With r2SCAN, we obtain for AlO4W (#12) (+4.5% shear strain between [100] and [010]) a lowest zone-centre optic mode frequency (negative when imaginary) of 156.2 cm^-1.